When In4SeS [Amm2] is calculated with HSE12s, the unit cell volume is 310.7 Å³ and the number of formula units Z is 2.
We ran DFT (PBE) on Ag2Na3Cl5 [#12] and found that its unit cell volume (Z = 2) is 451.2 Å³.
When BeB2O4 [Pna21] is calculated with PBE0, the unit cell volume (Z = 4) is 195.4 Å³.
When Zn2AuY2Tb [#164] is calculated with HSE06 hybrid DFT, the unit cell volume is 139.4 Å³, the number of formula units Z is 1 and the volume per atom is 23.23 Å³.
When WBa6O6F6 [#148] is calculated with r2SCAN+rVV10, the unit cell volume (hexagonal axes) is 1065 Å³ and the number of atoms in the cell is 57.
When UN [#225] is calculated with DFT (PBEsol), the unit cell volume (8 atoms) is 111.4 Å³.
We ran PET-MAD-S 1.6 (machine-learned potential) on CdMgC12 [#191] and found that its unit cell volume is 165.4 Å³ and its number of formula units Z is 1.
We ran DFT-LDA on PbHOBr [#186] and found that its unit cell volume is 149.8 Å³ and its number of atoms in the cell is 8.
When RhTaNb2 [#123] is calculated with r2SCAN meta-GGA, the unit cell volume is 67.81 Å³ and the number of atoms in the cell is 4.
We ran r2SCAN meta-GGA on Li5H [#166] and found that its unit cell volume (hexagonal axes) is 289.4 Å³ and its number of formula units Z is 3.
We ran r2SCAN meta-GGA on RuAlPbO6 [#163] and found that its unit cell volume is 200.0 Å³, its number of formula units Z is 2 and its volume per atom is 11.11 Å³.
When Ir9CoCr2 [#123] is calculated with r2SCAN meta-GGA, the unit cell volume (Z = 1) is 164.5 Å³ and the volume per atom is 13.71 Å³.
We ran HSE06 hybrid DFT on SrAlBO4 [P63] and found that its unit cell volume (Z = 2) is 164.9 Å³.
We ran r2SCAN meta-GGA on Ti3Pb2O8 [#55] and found that its unit cell volume is 946.9 Å³, its number of formula units Z is 4 and its volume per atom is 18.21 Å³.
We ran r2SCAN+U on Mn2F5 [#2] and found that its unit cell volume is 186.6 Å³, its number of atoms in the cell is 14 and its volume per atom is 13.33 Å³.
When Zr2N2Te [#194] is calculated with HSE06 hybrid DFT, the unit cell volume (10 atoms) is 164.9 Å³.